Simulation summary

orthorhombic MoW3Ir2Ni2 [Fmm2, orthorhombic] by optPBE-vdW => unit cell volume 462.8 Å³, number of formula units Z 4, volume per atom 14.46 Å³
tetragonal LaIr4Ge6 [I-42m, tetragonal] by r2SCAN => volume of the conventional unit cell 400.0 Å³, number of atoms in the cell 22
monoclinic KLi5F6 [C2/m, monoclinic] by HSE06 => unit cell volume (Z = 2) 247.2 Å³
rhombohedral CdZnSe2 [R3m, rhombohedral] by MACE-MPA-0+D3(BJ) (machine-learned potential) => conventional cell volume (hexagonal axes, 12 atoms) 308.5 Å³, volume per atom 25.71 Å³
Zn2In2S5 [R3m] by r²SCANh => unit cell volume (hexagonal axes) 595.6 Å³, number of atoms in the cell 27
orthorhombic V3W [Immm, orthorhombic] by SevenNet-l3i5 (machine-learned potential) => unit cell volume 112.7 Å³, number of formula units Z 2
orthorhombic Bi2CoAlO6 [Pmm2, orthorhombic] by rev-vdW-DF2 (remark: not the ground state) => unit cell volume 127.4 Å³, number of atoms in the cell 10
FeSeCl7 [P1] by r²SCAN+U+rVV10 => volume of the unit cell 478.1 Å³, number of formula units Z 2